Simulation summary

According to r2SCAN+rVV10 with HSE06 band edges, the hydrogen interstitial in CsSnSe3 in P-1, No. 2 (under the most favorable growth conditions for the defect) has a formation energy with Fermi level in mid gap of 1.12 eV.
According to r2SCAN with HSE06 band edges, a praseodymium-for-yttrium substitution in Sr2YTaO6 in P2_1/c, No. 14 (under the most favorable growth conditions for the defect) (remark: further charges may be stable) has a formation energy with Fermi level in mid gap of 0.19 eV.
According to r2SCAN with HSE06 band edges, a gold-on-barium antisite defect in Ba4AgAuO6 in Cmcm, No. 63 (8g site at (0.15, 0.93, 0.25), under growth conditions most favorable to the defect) (remark: further charges may be stable) has a formation energy with Fermi level in mid gap of 1.93 eV.
According to r2SCAN with HSE06 band edges, a lithium-on-hafnium antisite defect in RbLiHfS3 in Cmcm, No. 63 (under the most favorable growth conditions for the defect) (remark: further charges may be stable) has a formation energy with Fermi level in mid gap of 1.18 eV.
At the r2SCAN with HSE06 band edges level, a nitrogen-for-oxygen substitution in Bi25GaO39 in P1, No. 1 (Wyck. 1a, frac. coords. 0.32 0.53 0.42, most defect-favoring growth limit) shows a formation energy with Fermi level in mid gap of 2.69 eV.
According to r2SCAN with HSE06 band edges, the hydrogen interstitial in LaLuO3 in Pnma, No. 62 (under the most favorable growth conditions for the defect) (remark: further charges may be stable) has a formation energy with Fermi level in mid gap of 1.54 eV.
At the r2SCAN with HSE06 band edges level, a phosphorus-for-nitrogen substitution in Y2(CN2)3 in R-3c, No. 167 (in equilibrium with the host's decomposition products) (remark: further charges may be stable) shows a formation energy with Fermi level in mid gap of 3.20 eV.
At the r2SCAN with HSE06 band edges level, a strontium-on-yttrium antisite defect in double perovskite Sr2YSbO6 (under the most favorable growth conditions for the defect) shows a formation energy with Fermi level in mid gap of -0.17 eV.
According to r2SCAN with HSE06 band edges, a lanthanum-on-hafnium antisite defect in LaCuHf2N4 in Cmcm, No. 63 (in equilibrium with the host's decomposition products) has a formation energy with Fermi level in mid gap of 1.21 eV.
At the r2SCAN with HSE06 band edges level, Nd on Y's site in Sr2YAg5S6 in C2/m (in the growth that favours it most) shows a formation energy with Fermi level in mid gap of -0.08 eV.
According to r2SCAN with HSE06 band edges, an oxygen monovacancy in monoclinic La2Ti2O7 (Wyck. 2a, frac. coords. 0.4 0.76 0.06, most defect-favoring growth limit) (remark: further charges may be stable) has a formation energy with Fermi level in mid gap of -1.48 eV.
According to r2SCAN+rVV10 with HSE06 band edges, a fluorine-for-selenium substitution in ordered Hg0.25Zn0.75Se in Pmn2_1, No. 31 (4b site (0.24, 0.66, 0.36), under growth conditions most favorable to the defect) has a formation energy with Fermi level in mid gap of 1.30 eV.
At the r2SCAN with HSE06 band edges level, a carbon-for-oxygen substitution in CrVO4-type InPO4 (Wyckoff site 8f, x = 0, y = 0.25, z = 0.06, optimal growth conditions for forming this defect) shows a formation energy with Fermi level in mid gap of 3.59 eV.
At the r2SCAN with HSE06 band edges level, a sulfur-on-zinc antisite defect in ordered ZnSe0.25S0.75 in P-43m, No. 215 (under the most favorable growth conditions for the defect) shows a formation energy with Fermi level in mid gap of 2.72 eV.
According to r2SCAN+rVV10 with HSE06 band edges, a fluorine-on-oxygen antisite defect in WOF4 in I4, No. 79 (under the most favorable growth conditions for the defect) (remark: further charges may be stable; Its formation energy is below zero at every Fermi level, so either the crystal takes up this defect in bulk, or a competing phase that would limit it isn't listed) has a formation energy with Fermi level in mid gap of -0.86 eV.
According to r2SCAN with HSE06 band edges, interstitial P in BaSi7P10 in P1 (in the growth that favours it most) (remark: further charges may be stable) has a formation energy with Fermi level in mid gap of 1.52 eV.